| Compound | Space group | System | Theory | Remark | Result |
|---|---|---|---|---|---|
| RbPaWO6 | Imma, orthorhombic | - | HSE06 hybrid DFT | - | theoretical band gap 3.4 eV |
| TlTmSnBr6 | P312, trigonal | - | r2SCAN+rVV10 | - | electron density of states mass 2.2 m_e; effective density of conduction states at 300 K 8.3e+19 per cm³; distance to the next conduction band 0.10 eV; hole mass 2.7 m_e; hole density of states mass 2.6 m_e; effective density of valence states at 300 K 1e+20 per cm³ |
| GaAl2As3 | Cc, monoclinic | - | r2SCAN meta-GGA | signs depend on the cell's orientation | second-harmonic coefficient (d33) -51.8 pm/V; second-harmonic coefficient (d11) 35.3 pm/V; second-harmonic coefficient (d12) -35.3 pm/V; second-harmonic coefficient (d32) 25.0 pm/V; second-harmonic coefficient (d31) 24.9 pm/V; second-harmonic coefficient (d13) 0.01 pm/V |
| Fe4OF6 | C2/c, monoclinic | - | r2SCAN+U | - | elastic constant (C44) 39.9 GPa; elastic constant (C55) 35.3 GPa; elastic constant (C66) 35.6 GPa; elastic constant (C15) -15.3 GPa; elastic constant (C25) 6.4 GPa; elastic constant (C35) -11.2 GPa |
| Na9Co2O7 | Pca21, orthorhombic | - | HSE06 hybrid DFT | - | theoretical least direct gap 2.93 eV |
| Tl2SeO4 | Pnma | - | r2SCAN+rVV10 | - | depth of the self-trapped hole's level 2.22 eV; hole self-trapping energy 0.956 eV |
| YbBiBr6 | R3 | - | r2SCAN+rVV10 | - | distance to the next valence band of its spin 0.00 eV |
| Ba2PaZrO6 | P4/mmm, tetragonal | - | r2SCAN meta-GGA | - | theoretical band gap 0.0 eV |
| BiTeSe | C2/m, monoclinic | - | r2SCAN + SOC | The undoped crystal's own electrons and holes change the coefficient by 10 μV/K or more up to 10¹⁹ per cm³ at 600 K and up to 10²⁰ at 900 K, and the second set's often at heavier doping and lower temperature too. Those values hang on the gap, and on giving electrons and holes the same relaxation time. r2SCAN usually makes a gap too narrow. HSE06 gives these bands a gap of 0.33 eV | undoped Seebeck coefficient (best conducting, 300 K) 171 μV/K; undoped Seebeck coefficient (best conducting, 600 K) -43 μV/K; undoped Seebeck coefficient (best conducting, 900 K) -116 μV/K; undoped Seebeck coefficient (second, 300 K) -7 μV/K; undoped Seebeck coefficient (second, 600 K) 103 μV/K; undoped Seebeck coefficient (second, 900 K) 122 μV/K |
| ScMoSnN | P-6m2, hexagonal | - | DFT-LDA | doubtful: it includes the strain energy of another functional's geometry | formation energy -1.0 eV/atom |
| Fe2PdPtTe8 | C2/m, monoclinic | +2% biaxial strain parallel to (001) | v2-sregTM | - | density of states within about 0.4 eV of the Fermi level 0.523 states/eV per atom; spin polarisation near the Fermi level -27.31 %; largest spin moment on one atom 1.177 μB |
| K4Ba4As3P | P-43m, cubic | - | MACE-MPA-0 (machine-learned potential) | - | volume 39 Å³/atom |